DFT results

Task: estimate the DFT-PBE result for rhombohedral CdHgTe2 [R3m].
Answer: conventional cell volume (hexagonal axes, 12 atoms) 435.7 Å³ and volume per atom 36.31 Å³

Q: What does DFT-r2SCAN give for Ti2WAl3 [R-3m]?
A: The volume of the unit cell (hexagonal axes, Z = 3) is 291.1 Å³.

Q: What does r2SCAN+U give for cubic F6Fr2MoRb [Fm-3m]?
A: The unit cell volume (Z = 4) is 853.6 Å³ and the volume per atom is 21.34 Å³.

Q: What does DFT-r2SCAN give for tetragonal FeGa2Ti2 [P4/mbm]?
A: The cell volume V (10 atoms) is 152.6 Å³.

Q: What does DFT-PBEsol give for B2 AgCd?
A: The unit cell volume is 36.32 Å³ and the number of atoms in the cell is 2.

Task: estimate the PET-OMAD-S (machine-learned potential) result for orthorhombic MoWZr [Imma].
Answer: cell volume V 215.7 Å³, number of atoms in the cell 12 and volume per atom 17.98 Å³

Task: estimate the DFT-r2SCAN result for Ca2Pt3Ge4 [Cmce].
Answer: conventional cell volume (Z = 4) 653.8 Å³

Task: estimate the optPBE-vdW result for BaPdBi2 [Cmcm].
Answer: unit cell volume (Z = 4) 512.3 Å³ and volume per atom 32.02 Å³